Calculated properties

[r2SCAN meta-GGA] Ni2RhZn in Cmmm, orthorhombic: mean spins with what they induce (Ni) = 0.48 μB
[r2SCAN meta-GGA] Mg14NiMnO16 in P4/mmm, tetragonal: mean spins with what they induce (Ni) = 1.92 μB, mean spins with what they induce (Mn) = 4.95 μB